First-principles data

Within rVV10, V4S2Te3Se3 (space group Pm) is found to have a unit cell volume (12 atoms) of 267.0 Å³.